Simulation summary

B₄NpU [P6/mmm, hexagonal]
functional: DFT-r2SCAN
volume of the unit cell (Z = 1): 67.62 Å³

PdSi₂ [Fm-3m, cubic]
functional: DFT (LDA)
volume of the unit cell: 187.0 Å³
number of atoms in the cell: 12